Simulation summary

According to rev-vdW-DF2, IrB in P6_3/mmc, no. 194 has a lowest zone-centre optic mode frequency (negative when imaginary) of 159.0 1/cm.
At the HSE06 level, TaAu6Al in P4/mmm shows a lowest zone-centre optic mode frequency (negative when imaginary) of -45.51 1/cm.
According to PBEsol, Sc3Ir2Ag in P4/mmm, no. 123 has a lowest zone-centre optic mode frequency (negative when imaginary) of 76.95 1/cm.
According to MACE-MPA-0 (machine-learned potential), Y2NiZn in P4/mmm, no. 123 has a lowest zone-centre optic mode frequency (negative when imaginary) of 77.13 1/cm.